Q: What does revTPSS give for Al3BP4 in R3m?
A: The unit cell volume (hexagonal axes) is 441.7 Å³, the number of formula units Z is 3 and the volume per atom is 18.41 Å³.

Task: estimate the PET-OMAD-S (machine-learned potential) result for MgHg3Se3Te in Pmm2.
Answer: unit cell volume 235.9 Å³ and number of formula units Z 1

Task: estimate the PET-OMat-S (machine-learned potential) result for Ta2Mo in C2/m.
Answer: unit cell volume (Z = 2) 103.8 Å³

Q: What does EAM (force field) give for the Co-Ni compound Co7Ni in Immm?
A: The unit cell volume (16 atoms) is 178.2 Å³.

Q: What does LDA give for RbLi2PBr6 in R-3?
A: The unit cell volume (hexagonal axes) is 860.9 Å³ and the number of formula units Z is 3.

Task: estimate the PET-OMAD-S (machine-learned potential) result for Ga3AlSb4 in Pm.
Answer: unit cell volume 229.4 Å³ and number of formula units Z 1

Task: estimate the HSE result for Mn4AlGa3Ge4 (manganese aluminum gallium germanide) in I4mm (remark: doubtful).
Answer: unit cell volume (24 atoms) 411.5 Å³

Q: What does r²SCAN give for LaNRhSi in P4/nmm?
A: The unit cell volume is 131.4 Å³ and the number of atoms in the cell is 8.